Simulation summary

Formula  Symmetry  experimental value  Method  Remark  Formation energy per atom [eV atom⁻¹]
BiSrNa₂F  P4/mmm, #123  -  DFT (LDA)  -  -1.63
Sn₂Ir₃Ba  P6/mmm, #191  -  DFT-r2SCAN  -  -0.33
HgSrAsH  P3m1, #156  -  DFT-r2SCAN  -  -0.60
NaTlPdF6  P42nm  -  DFT-r2SCAN  -  -2.04
Na4Y3NpSe8  R-3m  -  r²SCAN+rVV10  -  -1.93
PdIrNb₂  P4/mmm, #123  -  DFT-r2SCAN  -  -0.47
CuIr2O6  P321  -  r²SCAN+U  -  -0.83
In₄Ti₅Si  P4/mmm, #123  -  OFR2  doubtful: it includes the strain energy of another functional's geometry  -0.29
In2SnBr2Cl2  C2/m  -  r²SCAN+rVV10  -  -0.89
Mn3O4F2  C2/m  -  r²SCAN+U  -  -2.17
SnCoMn₂  F4̄3m, #216  -  DFT-HSE06  -  0.03
nickel(II) orthosilicate (Ni₂SiO₄)  Fd3̄m, #227  formation enthalpy = -328 kcal/mol (spinel, 298 K)  DFT-r2SCAN  -  -1.96
PtVZr₂  P4/mmm, #123  -  DFT-r2SCAN  -  -0.57
Al₂FeSi₂  C2/m, #12  -  DFT-r2SCAN  -  -0.06
Co₂CaSiP  I4mm, #107  -  DFT-r2SCAN  -  -0.72
Mn₂LuSi₂  I4/mmm, #139  -  DFT-r2SCAN  -  -0.61
Al₃In₃As₃N₂Sb  Cm, #8  -  DFT-PBEsol  -  -0.22
CrPb3SeTe3  R3m  -  DFT-PBEsol  -  -0.25
Pd₂S₃  R3̄, #148  -  PET-OMAD-S (machine-learned potential)  -  -0.27
Mg₂CaP₂O₈  P3̄, #147  -  r²SCAN+rVV10  -  -2.96
ErPS₄  I4₁/amd, #141  -  MACE-MPA-0 (machine-learned potential)  -  -0.94
W₂V₅  R3̄m, #166  -  PET-MAD-S 1.6 (machine-learned potential)  -  -0.08
BaSrSb  I4/mmm, #139  -  DFT-PBEsol  -  -0.86
CaBeSbH  P3m1  -  DFT-r2SCAN  -  -0.67